Calculated properties

r²SCAN gives PtCrRhO6 in P-31c a saturation magnetization of 0.13 T and a spin polarization at the Fermi level of 100 %.
r²SCAN with HSE06 band edges predicts that the V3Si/Si(100) interface, with Mg segregated at the interface (remark: this method failed its lab check) has an n-type barrier height of 0.41 eV and a p-type barrier height of 0.71 eV.